Simulation summary

We ran r²SCAN on the (114) surface of Ti5Al11 in P4mm and found that its E<sub>ads</sub> of CO (r2SCAN) is -2.22 eV.

We ran r²SCAN on Ti<sub>4</sub>As<sub>3</sub> in I-43d (remark: −2.30 eV on another face) and found that its E<sub>ads</sub> of CO (r2SCAN) is -2.62 eV.